HfSnO$_{4}$ (C2/c); DFT-PBEsol; calculated smallest direct gap: 3.232 eV
In2Ga4NP4As (P1), -0.5% biaxial strain in the (100) plane; r2SCAN+rVV10; calculated smallest direct gap: 0.666 eV
K$_{2}$PdH$_{3}$Cl (Amm2); DFT-r2SCAN; calculated smallest direct gap: 2.687 eV
Ba3Hf2S7 (I4/mmm); DFT-PBEsol; calculated smallest direct gap: 0.823 eV